Simulation summary

compound; space group; functional; result
Ni9SiSb2; P-3m1; r2SCAN meta-GGA; cell volume (12 atoms) 142.3 Å³
orthorhombic ZnMg2S2Te; Cmc21; PET-OMat-S (machine-learned potential); conventional cell volume (Z = 4) 605.0 Å³
orthorhombic molybdenum diphosphide; Cmc21; r²SCAN+rVV10; unit cell volume (Z = 4) 175.9 Å³
orthorhombic Pb3B3O10N; Pnma; vdW-DF-cx; "cell volume V (Z = 4) 918.0 Å³; volume per atom 13.50 Å³"
tetragonal Pb4SSe2Te; I-4m2; PET-MAD-S 1.6 (machine-learned potential); "unit cell volume 486.2 Å³; number of formula units Z 2"
tetragonal lead monoxide; -; PBE+D3(BJ); conventional cell volume (Z = 2) 80.90 Å³
orthorhombic ordered Zr0.25Ti0.75N; Pmmm; GFN1-xTB (tight binding); "unit-cell volume 75.31 Å³; number of atoms in the cell 8"
cubic tin silver germanide SnAgGe; F-43m; r²SCAN+rVV10; "volume of the conventional unit cell 270.5 Å³; number of formula units Z 4; volume per atom 22.54 Å³"